Computed values

Calculations on Ba2UO2(PO4)2 (P-1) with r2SCAN yield an isochoric heat capacity CV at T = 50 K of 70 J/(mol K), an isochoric heat capacity CV at T = 100 K of 141 J/(mol K), an isochoric heat capacity CV at T = 200 K of 219 J/(mol K), an isochoric heat capacity CV at T = 298 K of 266 J/(mol K), an isochoric heat capacity CV at T = 600 K of 332 J/(mol K) and an isochoric heat capacity CV at T = 1000 K of 357 J/(mol K).